According to r²SCAN, Ir6CoMn (P4/mmm) has a real permittivity ε′ at 633 nm of -13 and an Im(ε) at 633 nm of 39.
At the r²SCAN level, Ba3In2F12 (P4/mbm) shows an elastic stiffness constant C11 of 105 GPa, an elastic stiffness constant C12 of 38.0 GPa, an elastic stiffness constant C13 of 47.3 GPa, an elastic stiffness constant C33 of 119 GPa, an elastic stiffness constant C44 of 24.6 GPa and an elastic stiffness constant C66 of 23.6 GPa.
At the r2SCAN+rVV10 level, YBa3Sb3 (C2/c) shows an avg. Bader charge (Ba) of 1.27 e, an avg. Bader charge (Y) of 1.68 e and an avg. Bader charge (Sb) of -1.83 e.
At the r2SCAN+D3(BJ) level, an atomically thin sheet of Ca2SCl2 (R-3m) (thickness of 3 layers) shows a surface electron affinity (EA) of 3.23 eV.
According to r2SCAN+rVV10, C14H9Fe2O7PS2 (P-1) has an enthalpy of formation of -0.40 eV atom⁻¹.
At the PBEsol level, the neutral point defect v(Pt) (next to 10 Mo and 2 W) in Pt3Mo8W (P2/m) (cell size N_atoms = 24) shows a density of states within about 0.4 eV of the Fermi energy of 0.901 states/eV per atom.
At the HSE06 level, the point defect C(O) in tetragonal BaO2 (remark: further charges may be stable) shows a (+/0) defect level above the top of the valence band of 1.05 eV and a (+/0) defect level below the bottom of the conduction band of 2.76 eV.
At the r2SCAN+U+rVV10 level, MnCsCl3 (Pm-3m) shows a number of 5p electrons per cesium atom in filled states of 6.0, a VBM-referenced center of mass of the occupied Cs 5p partial DOS of -5.98 eV, a number of 3d electrons per manganese atom in filled states of 5.2, a VBM-referenced center of mass of the occupied Mn 3d partial DOS of -2.40 eV, a number of 3p electrons per chlorine atom in filled states of 5.7 and a VBM-referenced center of mass of the occupied Cl 3p partial DOS of -1.60 eV.